Simulation summary

r²SCAN with spin–orbit coupling predicts that electron transport in monoclinic CuCdGaS3 (Cm) (remark: The undoped crystal's own electrons and holes change the coefficient by 10 μV/K or more up to 10¹⁸ per cm³ at 900 K, and the second set's often at heavier doping and lower temperature too. Those values hang on the gap, and on giving electrons and holes the same relaxation time. r2SCAN usually makes a gap too narrow. HSE06 gives these bands a gap of 1.42 eV) has a Seebeck coefficient α for a doping density of 1e+18/cm³ at 300 K of -252 μV K⁻¹, a Seebeck coefficient α for a doping density of 1e+19/cm³ at 300 K of -95 μV K⁻¹ and a Seebeck coefficient α for a doping density of 1e+20/cm³ at 300 K of -28 μV K⁻¹.